RaVN2 [Cmce] by r2SCAN → calculated least direct gap 0.37 eV, calculated band gap with spin-orbit coupling 0.18 eV